Computed values

NdFeO3 in Pnma, at 600 K | r2SCAN+U | κ<sub>L</sub> ∥ a (within one 100 nm grain): 2.2 W m⁻¹ K⁻¹ | b-axis lattice thermal conductivity of a single 100 nm grain: 2.7 W m⁻¹ K⁻¹ | grain-interior phonon thermal conductivity parallel to c at 100 nm grain size: 2.5 W m⁻¹ K⁻¹
PbMnWO6 in P312 | WC (remark: doubtful: it includes the strain energy of another functional's geometry) | formation enthalpy: -1.8 eV/atom
Y<sub>2</sub>PdPt in Pmn2<sub>1</sub> | r2SCAN meta-GGA | ⟨V<sub>Bader</sub>⟩(Y): 15.7 Å^3 | ⟨V<sub>Bader</sub>⟩(Pd): 26.8 Å^3 | ⟨V<sub>Bader</sub>⟩(Pt): 30.3 Å^3
Ru(0001) on ZnSnAs<sub>2</sub>(110) | r2SCAN+rVV10 (remark: this method failed a lab check: work of separation) | W<sub>sep</sub>: 2.73 J/m2
RbGdP<sub>4</sub>O<sub>12</sub> in P2<sub>1</sub>/c | r2SCAN meta-GGA | V<sub>zz</sub>(Rb): -3.44 ×10²¹ V/m² | EFG asymmetry parameter η at the Rb site: 0.50 | modulus of the rubidium nuclear quadrupole coupling e²Qq/h: 11.1 MHz | highest zero-field quadrupole resonance frequency of the Rb nuclei: 5.77 MHz | V<sub>zz</sub>(Gd): 10.4 ×10²¹ V/m² | EFG asymmetry parameter η at the Gd site: 0.89
Nb5Sb4 in I4/m | r2SCAN meta-GGA | mean interband ε″ (800–2500 nm): 35
SnFeCo₂O₆ in R3 | r2SCAN+U | G-modulus: 89.6 GPa | E: 234 GPa | Poisson coefficient: 0.30 | calculated density: 6.25 g cm⁻³ | incompressibility K: 198 GPa | universal anisotropy index A^U: 0.04
Ba<sub>2</sub>ZnAs<sub>2</sub> in Cmc2<sub>1</sub> | r2SCAN+rVV10 | vibrational free energy at 50 K: 20 meV/atom | vibrational free energy at 100 K: 13 meV/atom | vibrational free energy at 200 K: -14 meV/atom | vibrational free energy at 298 K: -53 meV/atom | vibrational free energy at 600 K: -218 meV/atom | vibrational free energy at 1000 K: -495 meV/atom
Y<sub>2</sub>ZnS<sub>4</sub>(121) in Pnma, S-terminated, with 2 S beneath, from the bulk band edges | r2SCAN meta-GGA | valence band maximum below the vacuum level: 6.4 eV
YSeF in Cmcm | r2SCAN meta-GGA | G-modulus: 24.9 GPa | E: 65.6 GPa | Poisson coefficient: 0.32 | calculated density: 4.72 g cm⁻³ | incompressibility K: 55.0 GPa | universal anisotropy index A^U: 4.9
MgGa<sub>2</sub>SnAs<sub>4</sub> in I-42m, vacancy on the As sublattice | r2SCAN+rVV10 with HSE06 band edges | ZPL position for hole capture by a center of charge 0: 0.86 eV | reorganization energy for hole capture by the q = 0 defect: 0.49 eV | average vibrational quantum for hole capture by a center of charge 0: 14 meV | Huang–Rhys factor (lower bound) for hole capture in the 0 charge state: 34.8 | classical hole capture barrier from the configuration coordinate diagram (initial charge 0): 0.07 eV
Sn2SeS3 in R-3m, -1.2% biaxial strain in the (0001) plane | r2SCAN meta-GGA | ε<sub>⊥</sub> (normal to the (0001) plane): 0.508 %
MgZn3S4 in C2/m, on the lattice of MgCd3S4 | DFT (PBEsol) | lowest zone-center optical phonon frequency (negative if imaginary): -93.77 1/cm
KBaGdWO6 in F-43m | r2SCAN meta-GGA | G-modulus: 76 GPa | E: 194 GPa
NaBaSb in P-62m | r2SCAN+rVV10 | effective mass of conduction electrons within the a–b plane: 0.85 m_e | electron m* (∥ c): 0.17 m_e
CsKMgPb in Pm | DFT (PBEsol) | density of electronic states g(E) within roughly 0.4 eV on either side of the Fermi level: 0.547 states/eV per atom